Computed values

According to HSE06 + SOC, hole carriers in Se2 Te1 in #4 has a Seebeck coefficient (1e+18 cm⁻³ doping, 300 K) of 454 uV/K, a Seebeck coefficient (1e+19 cm⁻³ doping, 300 K) of 263 uV/K, a Seebeck coefficient (1e+20 cm⁻³ doping, 300 K) of 124 uV/K and a Seebeck coefficient (1e+21 cm⁻³ doping, 300 K) of 30 uV/K.
According to DFT-r2SCAN, CuGePS in R3m (remark: may be too low, without LO-TO splitting) has a phonon cut-off frequency ν_max of 433 cm^-1.
According to DFT-r2SCAN, MgVRh in I4/mmm has a free-carrier plasma energy without interband screening of 2.97 eV, a minimum Drude plasma frequency over polarization directions of 1.67 eV, a first (lowest) plasmon energy of 10.91 eV, a plasmonic figure of merit −ε′/ε″ at 633 nm of 0.08, a solar-weighted absorptance of an optically thick sample of 38 % and a light transmittance τv of a 10 nm layer of 15 %.
At the DFT-HSE06 level, a substitutional nickel impurity at the iron site in Fe1 Sc3 Si3 in #12 (1-in-6 replacement) (remark: doubtful: it includes the strain energy of another functional's geometry) shows a ΔE_sub of -1.8 eV.
According to DFT-r2SCAN, the (301) surface plane of Fe1 Ni8 in #139 (top layer Fe1 Ni8, then Fe1 Ni8) has a surface formation energy of 2.2 J/m^2.
At the DFT-r2SCAN level, Ag1 Ba3 Bi1 O6 in #167 shows a bulk modulus B0 of 87 GPa.
At the DFT-PBE level, filled skutterudite LaRu4Sb12 shows a heat of formation of -0.3 eV/atom.
At the DFT-HSE06 level, C2 Nb1 V1 in #187 (cell parameters taken from TaNbC2) shows a lowest zone-centre optic mode frequency (negative when imaginary) of 235.9 cm^-1.
According to r2SCAN+U, Ba4 Ca1 Cr4 Cu2 F28 in #5 has a shear modulus of elasticity of 19.9 GPa, a modulus of elasticity in tension of 52.5 GPa, a lateral contraction ratio ν of 0.32, a mass density of 4.50 g/cm^3, a hydrostatic bulk modulus of 48.9 GPa and a universal anisotropic index of 1.0.
At the DFT-r2SCAN level, the (10-10) surface of Ti3Al in P63/mmc (ending in 2 Ti over TiAl) shows a work function φ of 3.5 eV.
According to mTASK, palmierite-type Ba3P2O8 (+4.5% [1-100]/[11-20] shear strain) has a calculated smallest direct gap of 7.569 eV.
According to PET-MAD-S 1.6+D3(BJ) (machine-learned potential), Cu2 I6 Te1 in #148 has a lowest zone-centre optic mode frequency (negative when imaginary) of 35.79 cm^-1.